First-principles data

When Mg2Pt2Al (C2/c) is calculated with r²SCAN, the PDOS(EF) of platinum 5d orbitals per eV per atom of Pt is 0.13 and the PDOS(EF) of aluminum 3p orbitals per eV per atom of Al is 0.46.
When Te2O2SeS (#6) (+2% (001) biaxial strain) is calculated with CAM-B3LYP, the calculated bandgap is 4.73 eV.
We ran r²SCAN on Sm3RuO7 (#38) and found that its C11 is 276 GPa, its C12 is 130 GPa, its C13 is 69.4 GPa, its C22 is 292 GPa, its C23 is 104 GPa and its C33 is 119 GPa.
When Pr4SmN5 (I4) is calculated with r²SCAN, the me* is 0.12 m_e.